{"compound": "MnAl₂Te₄", "space_group": "I4̄2m", "system": "evaluated at temperature T = 600 K", "method": "r²SCAN+rVV10", "frequency below which heat is carried in 100 nm grains (50%) [cm-1]": 45, "frequency below which heat is carried in 100 nm grains (90%) [cm-1]": 85}
{"compound": "AgIn₅O₈", "space_group": "F4̄3m", "system": "evaluated at temperature T = 600 K", "method": "r2SCAN", "frequency below which heat is carried in 100 nm grains (50%) [cm-1]": 101, "frequency below which heat is carried in 100 nm grains (90%) [cm-1]": 313}
{"compound": "CdZn₄Se₄S", "space_group": "Imm2", "system": "evaluated at temperature T = 300 K", "method": "r2SCAN", "frequency below which heat is carried in 100 nm grains (50%) [cm-1]": 53, "frequency below which heat is carried in 100 nm grains (90%) [cm-1]": 116}
{"compound": "KYBeF6", "space_group": "P21/m", "system": "at 300 K", "method": "r2SCAN", "frequency below which heat is carried in 100 nm grains (90%) [cm-1]": 354}
{"compound": "AgTaWO₆", "space_group": "R3", "system": "evaluated at temperature T = 300 K", "method": "r2SCAN", "frequency below which heat is carried in 100 nm grains (50%) [cm-1]": 111, "frequency below which heat is carried in 100 nm grains (90%) [cm-1]": 329}
{"compound": "AgInCr₄Se₈", "space_group": "F4̄3m", "system": "evaluated at temperature T = 300 K", "method": "r2SCAN", "frequency below which heat is carried in 100 nm grains (50%) [cm-1]": 48, "frequency below which heat is carried in 100 nm grains (90%) [cm-1]": 120}
{"compound": "Ca₃Zr₂SnN₆", "space_group": "C2/m", "system": "evaluated at temperature T = 600 K", "method": "r2SCAN", "frequency below which heat is carried in 100 nm grains (50%) [cm-1]": 109, "frequency below which heat is carried in 100 nm grains (90%) [cm-1]": 302}
{"compound": "Ba2GaTaO6", "space_group": "Fm-3m", "system": "at 600 K", "method": "r2SCAN", "frequency below which heat is carried in 100 nm grains (50%) [cm-1]": 110, "frequency below which heat is carried in 100 nm grains (90%) [cm-1]": 347}